{"compound": "Hf6MgN3S6", "space_group": "P-31m, No. 162", "method": "OFR2", "total magnetic moment per atom [μ_B/atom]": 0.0}
{"compound": "CeGdO2S", "space_group": "P3m1, No. 156", "method": "r2SCAN", "magnitude of the S quadrupole coupling constant [MHz]": 2.12, "highest S NQR frequency [MHz]": 1.06}
{"compound": "MoNb3W4", "space_group": "P4/mmm, No. 123", "system": "under uniaxial strain of -1% in the [110] direction", "method": "PBEsol", "reflectance (589 nm) [%]": 58.87, "index of refraction n for 589 nm light": 3.473, "Im(ñ) at 589 nm": 3.710, "index of refraction n for 193 nm light": 0.978, "Im(ñ) at 193 nm": 3.179}
{"compound": "glassy (HfO2)0.872(SiO2)0.103(Al2O3)0.026", "method": "r2SCAN+rVV10", "remark": "a learned potential made the glass", "κ_min (Cahill-Pohl, 300 K) [W/(m K)]": 0.95, "Cahill-Pohl lower limit to the thermal conductivity at high T [W/(m K)]": 1.1, "longitudinal sound velocity [km s⁻¹]": 4.88, "shear-wave velocity VS [km s⁻¹]": 2.60}
{"compound": "FK2RbSe", "space_group": "P4/mmm, No. 123", "method": "r2SCAN+rVV10", "rubidium electric field gradient (Vzz) [×10²¹ V/m²]": -4.34, "η of the EFG at Rb": 0.00, "magnitude of the Rb quadrupole coupling constant [MHz]": 14.0, "highest Rb NQR frequency [MHz]": 7.01, "potassium electric field gradient (Vzz) [×10²¹ V/m²]": -2.71, "η of the EFG at K": 0.08}
{"compound": "Eu2SeBr2", "space_group": "P-3m1", "method": "r2SCAN+rVV10", "avg. Bader vol. (Eu) [Å3]": 20.9, "avg. Bader vol. (Se) [Å3]": 36.9, "avg. Bader vol. (Br) [Å3]": 40.3}
{"compound": "Al2As2KNaO9", "space_group": "Pnma, No. 62", "method": "r2SCAN", "K RMS displacement per axis at 298 K [angstrom]": 0.141, "Na RMS displacement per axis at 298 K [angstrom]": 0.158, "Al RMS displacement per axis at 298 K [angstrom]": 0.076, "As RMS displacement per axis at 298 K [angstrom]": 0.074, "O RMS displacement per axis at 298 K [angstrom]": 0.106}
{"compound": "Cd7Hg8MoS8Te8", "space_group": "P1, No. 1", "method": "r2SCAN+rVV10", "theoretical density [g/cc]": 6.60, "cohesive energy (E_coh) [eV atom⁻¹]": 2.37}
{"compound": "LaNiO3", "space_group": "R-3c", "method": "r2SCAN+U", "shortest Ni–O distance [angstrom]": 1.95, "shortest La–O distance [angstrom]": 2.45}
{"compound": "melilite-type Ba2Ge2OS6Zn", "method": "r2SCAN", "highest longitudinal piezoelectric constant e [C m⁻²]": 0.16, "longitudinal piezoelectric d constant maximised over direction [pC/N]": 3.9, "largest piezoelectric shear constant d [pC/N]": 8.3, "unsigned hydrostatic piezo coefficient dh [pC/N]": 0.0, "largest longitudinal open-circuit electric field per unit uniaxial stress [mV m/N]": 51.3, "maximum thickness-mode electromechanical coupling coefficient k_t² [%]": 0.4}
{"compound": "Ni3B", "space_group": "P1", "method": "HSE06", "D(E) averaged from about 0.4 eV below to about 0.4 eV above EF [states/eV per atom]": 0.451}
{"compound": "Al5Co", "space_group": "P-62m, No. 189", "method": "PBEsol+DMFT", "largest persistent d-electron local moment in the paramagnet [μB]": 0.209, "largest unscreened (instantaneous) d-shell local moment [μB]": 1.402, "quasiparticle mass renormalization": 1.196}
{"compound": "Ga in place of Si at the interface of ScSi(010) on Si(001)", "system": "1.69×10¹⁴ per cm²", "method": "HSE06", "remark": "the Fermi level reaches a band edge; a lone dopant may differ; an idealized interface; the same calculation in r2SCAN failed its lab check", "change in n-type Schottky barrier height (doped − undoped) [eV]": 0.08}
{"compound": "Ga4O7Sr", "space_group": "Pmn21, No. 31", "system": "at T = 300 K", "method": "r2SCAN", "50% thermal conductivity accumulation frequency at 100 nm grain size [1/cm]": 80, "90% thermal conductivity accumulation frequency at 100 nm grain size [1/cm]": 370}
{"compound": "ZnFe(CO3)2", "space_group": "P-1", "method": "r2SCAN+U", "energy above the ground-state hull [meV/atom]": 0.0, "theoretical density [g/cc]": 4.19}
{"compound": "HgUI6", "space_group": "P-1", "method": "r2SCAN+rVV10", "U spin moment magnitude (with SOC) [μB]": 1.95, "total ms (with SOC) [μB per formula unit]": 1.93}
{"compound": "In3TiCl6", "space_group": "P21/c", "method": "r2SCAN+U+rVV10", "total magnetic moment per atom [μ_B/atom]": 0.1}
{"compound": "ClH4P", "space_group": "P4/nmm, No. 129", "method": "r2SCAN+rVV10", "n-type DOS effective mass [mₑ]": 0.79, "conduction-band effective DOS at 300 K [cm⁻³]": 1.7e+19, "energy offset of the second conduction band from the first [eV]": 0.00, "valence-band hole effective mass [mₑ]": 2.1, "DOS effective mass m*_DOS (holes) [mₑ]": 8.8, "NV (300 K) [cm⁻³]": 6.6e+20}
{"compound": "β-HNb(110) surface", "system": "terminated by a half layer of Nb, with NbH2 beneath", "method": "r2SCAN", "γ_surf [J/m2]": 2.4}
{"compound": "CrBr2·2H2O", "space_group": "C2/m, No. 12", "method": "r2SCAN+U+rVV10", "n-type DOS effective mass [mₑ]": 0.80, "conduction-band effective DOS at 300 K [cm⁻³]": 1.8e+19, "spacing of the two lowest conduction bands in the spin channel of the CBM [eV]": 3.35, "separation between the spin-up and spin-down conduction band minima [eV]": 1.62, "valence-band hole effective mass [mₑ]": 2.3, "DOS effective mass m*_DOS (holes) [mₑ]": 2.8}
{"compound": "ilmenite-type BiNaO3", "system": "at T = 600 K", "method": "r2SCAN", "κL,a [W/(m K)]": 3.1, "lattice thermal conductivity κl in the b direction [W/(m K)]": 3.1, "lattice thermal conductivity along the c axis [W/(m K)]": 1.2}
{"compound": "Al4BaS7", "space_group": "Pmn21, No. 31", "method": "r2SCAN+rVV10", "E_f [eV atom⁻¹]": -1.5}
{"compound": "MgHf2Sn", "space_group": "P4/mmm", "method": "r2SCAN", "C11 [GPa]": 145, "C12 [GPa]": 80.7, "C13 [GPa]": 71.0, "C33 [GPa]": 142, "C44 [GPa]": 81.5, "C66 [GPa]": 67.8}
{"compound": "CoMo2Rh", "space_group": "P4/mmm, No. 123", "system": "Nb_Mo center, 1/16 substitution", "method": "r2SCAN+rVV10", "D(E) averaged from about 0.4 eV below to about 0.4 eV above EF [states/eV per atom]": 0.656}
{"compound": "BaPd4Si4", "space_group": "I4/m, No. 87", "method": "r2SCAN", "R(450 nm) [%]": 54, "R(550 nm) [%]": 51, "R(633 nm) [%]": 48, "R(650 nm) [%]": 47}
{"compound": "As3BIn4N2", "space_group": "R3m, No. 160", "method": "PBEsol", "E_f [eV atom⁻¹]": 0.1}
{"compound": "ScPt2Au", "space_group": "I4/mmm", "method": "r2SCAN", "Fermi-level density of states g(EF) in the presence of SOC [per eV per atom]": 0.34}
{"compound": "hexagonal La2O3", "space_group": "P-3m1", "system": "Ge on La's site next to Hf on La's site", "method": "HSE06", "binding energy (isolated defects minus complex) for Fermi level at the host's own trapped hole's level [eV]": 0.33, "binding energy (isolated defects minus complex) for EF = Ev + Eg/2 [eV]": 0.33}
{"compound": "FrO8S2V", "space_group": "P-3, No. 147", "method": "r2SCAN+U", "sulfur electric field gradient (Vzz) [×10²¹ V/m²]": -2.76, "η of the EFG at S": 0.00, "magnitude of the S quadrupole coupling constant [MHz]": 4.63, "highest S NQR frequency [MHz]": 2.32}
{"compound": "MnO3Zr", "space_group": "R-3, No. 148", "method": "HSE06", "computed band-gap energy [eV]": 4.5}
{"compound": "CrHf4Ti", "space_group": "Amm2, No. 38", "method": "r2SCAN", "theoretical density [g/cc]": 11.49, "average nearest-neighbour interatomic distance [angstrom]": 2.793, "lattice constant a [angstrom]": 3.270, "cell parameter along the b axis [angstrom]": 4.821, "unit-cell parameter c [angstrom]": 14.92, "mean Cr-site bond distance (CN = 8) [angstrom]": 2.766}
{"compound": "BO6Sc3", "space_group": "Cmc21, No. 36", "method": "r2SCAN shifted to the HSE06 gap", "long-wavelength limit of the optical refractive index n∞": 1.97, "high-frequency dielectric constant ε∞": 3.90, "index of refraction n for 589 nm light": 2.01, "zero-frequency electronic birefringence Δn(0)": 0.038, "optical birefringence at 589 nm": 0.041, "Abbe number Vd": 44}